When Hg4ZnSe5 (R3m) is calculated with LAK, the unit cell volume (hexagonal axes) is 895.9 Å³, the number of atoms in the cell is 30 and the volume per atom is 29.86 Å³.
We ran r2SCAN on Li2SrSiO4 (I-42m) and found that its unit cell volume is 177.9 Å³ and its number of atoms in the cell is 16.
When trigonal Na2PtI6 (No. 162) is calculated with r2SCAN+rVV10, the unit cell volume is 337.9 Å³ and the number of atoms in the cell is 9.
We ran r2SCAN on trigonal GdSnSbO6 (No. 149) and found that its unit cell volume is 120.6 Å³ and its number of atoms in the cell is 9.
When tetragonal Mg3Au4Zn (No. 123) is calculated with r2SCAN, the unit cell volume is 136.2 Å³ and the number of formula units Z is 1.
When cubic NaZnBi (No. 216) is calculated with r2SCAN+rVV10, the unit cell volume (12 atoms) is 295.1 Å³ and the volume per atom is 24.59 Å³.
We ran r2SCAN on cubic Cr3GaC (No. 221) and found that its unit cell volume (5 atoms) is 61.70 Å³.
We ran PW91 on trigonal PtCuAl3 (No. 156) and found that its unit cell volume (5 atoms) is 79.98 Å³.
We ran PET-MAD-S 1.6+D3(BJ) (machine-learned potential) on tetragonal CaPbF4 (No. 129) and found that its unit cell volume is 183.3 Å³ and its number of atoms in the cell is 12.
When PtAlNbO6 (P2/m) is calculated with r2SCAN, the unit cell volume (Z = 4) is 370.8 Å³ and the volume per atom is 10.30 Å³.
We ran MACE-MPA-0 (machine-learned potential) on monoclinic Sc5AlN6 (No. 12) and found that its unit cell volume is 264.7 Å³ and its number of formula units Z is 2.
We ran r2SCAN on orthorhombic GeSiO4 (No. 65) and found that its unit cell volume is 102.6 Å³ and its number of formula units Z is 2.
We ran MACE-MPA-0 (machine-learned potential) on VNbCS (R3m) and found that its unit cell volume (hexagonal axes, Z = 3) is 154.2 Å³ and its volume per atom is 12.85 Å³.
When tetragonal CaNi4Cd2 (No. 136) is calculated with r2SCAN, the unit cell volume (14 atoms) is 224.7 Å³.
When cubic NaCdAs (No. 216) is calculated with r2SCAN+rVV10, the unit cell volume is 276.7 Å³, the number of atoms in the cell is 12 and the volume per atom is 23.05 Å³.
When Fe4CoGa (Cm) is calculated with r2SCAN, the unit cell volume (12 atoms) is 143.0 Å³.
When orthorhombic MgW (No. 65) is calculated with LDA, the unit cell volume (4 atoms) is 65.13 Å³.
When orthorhombic Y3Ge4 (No. 63) is calculated with PBEsol, the unit cell volume (28 atoms) is 599.6 Å³ and the volume per atom is 21.41 Å³.
We ran r2SCAN on Zr4Ir (I4/m) and found that its unit cell volume (Z = 2) is 208.3 Å³ and its volume per atom is 20.83 Å³.
When trigonal Hg2Cd4S3Se3 (No. 156) is calculated with LDA, the unit cell volume (Z = 1) is 308.1 Å³.
We ran PBEsol on HfAuSi (Pnma) and found that its unit cell volume (12 atoms) is 200.4 Å³.
When tetragonal Ta3W2Mo (No. 123) is calculated with PET-OMat-S (machine-learned potential), the unit cell volume (6 atoms) is 102.0 Å³.
When Ag5S (Cmmm) is calculated with r2SCAN, the unit cell volume (Z = 2) is 208.9 Å³ and the volume per atom is 17.41 Å³.
When tetragonal Mn2Co5SiB2 (No. 127) is calculated with r2SCAN, the unit cell volume (Z = 2) is 197.0 Å³.